First-principles data

Crystal  Space group  Case  experiment  Method  Remark  Result
RuGeSi  P4/nmm, No. 129  (001) facet, 21.5 Å film  -  vdW-DF2  -  work function 4.7 eV
Cu₃Au₂Zn₈  Cmmm, No. 65  -  -  r2SCAN meta-GGA  -  volume 16 Å³ per atom
Tl₂Rh₂US₆  C2/m, No. 12  -  -  r2SCAN shifted to the HSE06 gap  -  calculated onset above band gap 0.10 eV; onset of direct absorption at 10 per μm 1.51 eV; direct absorption at 589 nm 10 per μm; efficiency of an ideal solar cell 0.5 μm thick by direct absorption 30.5 %
non-crystalline Ga17.7In13.5Sn7.3O61.5  -  -  -  r2SCAN+rVV10  a learned potential made the glass  electronic dielectric constant 4.03; static dielectric constant 13.4
wolframite-type MgMoO4  P2/c  Mo vacancy  -  r2SCAN with HSE06 band edges  -  unpaired electrons (charge +4) 2; unpaired electrons (charge +3) 1; unpaired electrons (charge +2) 0.00; unpaired electrons (charge +1) 1; unpaired electrons (charge 0) 0.00; unpaired electrons (charge -1) 1
Ga₅AlP₃N₃  P3m1, No. 156  -  -  r2SCAN meta-GGA  -  lowest optical phonon at the zone centre (negative if imaginary) 55.98 cm⁻¹
Ag₂InGaTe₄  I4̄2m, No. 121  -  -  r2SCAN + SOC  The undoped crystal's own electrons and holes change the coefficient by 10 μV/K or more up to 10¹⁸ per cm³ at 300 K, up to 10¹⁹ at 600 K and up to 10²⁰ at 900 K, and the second set's often at heavier doping and lower temperature too. Those values, of which some even have their sign reversed, hang on the gap, and on giving electrons and holes the same relaxation time. r2SCAN usually makes a gap too narrow. HSE06 gives these bands a gap of 0.43 eV  undoped Seebeck coefficient (300 K) -107 μV/K; undoped Seebeck coefficient (600 K) -113 μV/K; undoped Seebeck coefficient (900 K) -110 μV/K
NaCoPO₄  P2₁/c, No. 14  at 300 K  -  r2SCAN+U  -  cubic forces at classical thermal displacements percent of harmonic 15
Sr₂PdPtH₈  C2/m, No. 12  -  -  PET-MAD-S 1.6 (machine-learned potential)  -  bulk modulus 40 GPa
Sc₂Fe₅GaB₂  P4/mbm, No. 127  -  -  r2SCAN meta-GGA  -  density 6.44 g/cm³
Sc₂Zn₅Sn  Cmcm, No. 63  -  -  r2SCAN meta-GGA  -  width of hyperbolic range 0.00 eV; mean interband ε2 from 800 to 2500 nm 44
Zn₂PdF₈  C2/m, No. 12  -  -  r2SCAN meta-GGA  -  elastic constant (C46) -4.9 GPa
Sr₃YFeO₆  R3̄c, No. 167  at 600 K  -  r2SCAN+U  -  frequency below which heat is carried (50%) 71 cm-1; frequency below which heat is carried (90%) 268 cm-1
NdFe₄Al₈  I4/mmm, No. 139  (110) facet  -  r2SCAN meta-GGA  -  surface energy 1.9 J/m²
orthorhombic Zr₃N₄  -  -  Zr3N4 (phase not stated): refractive index = 3.2  r2SCAN meta-GGA  -  electronic permittivity 9.66; ionic permittivity 47.4; refractive index 3.11; birefringence 0.154; reflectance below the gap 0.263; electronic polarisability 15.4 Å³ per formula unit
Bi4Ti3O12  Pc  Pb on Bi's site, site 2a at 0.45 0.25 0.74, in the growth that favours it most  -  r2SCAN with HSE06 band edges  -  formation energy with Fermi level in mid gap 0.06 eV
Ag₅PO₄  P31m, No. 157  -  -  r2SCAN+rVV10  -  magnetic moment 0.0 μB per atom
dehydroxylated pyrophyllite (Al2Si4O11)  P-1  at 300 K  -  r2SCAN+rVV10  -  cubic forces at classical thermal displacements percent of harmonic 13
ScZn₃  Cmcm, No. 63  -  -  r2SCAN meta-GGA  -  interband ε2 (0.5 eV) 37; interband ε2 (0.75 eV) 39; interband ε2 (1 eV) 35; interband ε2 (1.25 eV) 36; interband ε2 (1.5 eV) 28; interband ε2 (2 eV) 21
SrAlNbO₅  C2/c, No. 15  -  -  r2SCAN meta-GGA  -  calculated least direct gap slope with log volume -2.60 eV; hydrostatic bulk modulus 119 GPa
Zr2Pd2In  P42/mnm  -  -  r2SCAN meta-GGA  -  mean Bader charge (Zr) 1.61 e; mean Bader charge (Pd) -1.46 e; mean Bader charge (In) -0.30 e
LaAsTe  P4/nmm, No. 129  -  -  r2SCAN+rVV10  -  permittivity at 633 nm (ε1) 1.3; permittivity at 633 nm (ε2) 4.2
CaNiCu₂  R3̄m, No. 166  -  -  r2SCAN meta-GGA  -  plasma energy 4.0 eV; root mean square Fermi speed 0.48 ×10⁶ m/s; states of both spins at Fermi level 0.41 per eV per atom; electron phonon coupling lambda 0.21; transport electron phonon coupling 0.22; phonon energy below which half of the transport coupling lies 15 meV
Fe₂W₂O₉  R3̄c, No. 167  -  -  r2SCAN+U  -  density 7.31 g/cm³; energy above competing phases 58 meV/atom